DFT results

- In11PdLa3 in P4/mmm, No. 123: r2SCAN color coordinate L* 88, a* -2, CIE b* 5, chroma C* 5